Simulation summary

At the r²SCAN level, Au1 Ir1 S3 Sn1 (space group Cmcm) shows a density of 8.12 g/cm^3.

According to GGA-PBEsol, Be1 Se2 Zn1 (space group Pna21) (at 3 GPa) has a wavenumber of the lowest-lying optical phonon at the Brillouin zone centre (negative if imaginary) of 63.28 1/cm, a mean clamped-ion dielectric constant of 6.709 and a mean long-wavelength refractive index of 2.590.

At the strained cells' levels (r²SCAN, without spin-orbit coupling) level, AgAlTe2 (space group I-42d) shows a CBM deformation potential E_def of 6.3 eV.

At the r²SCAN+rVV10 level, Fm-3m CdO(100) on F-43m AlAs(110) shows a W_sep of 1.38 J m⁻² and a shortest nearest-neighbor distance across the interface of 1.76 Å.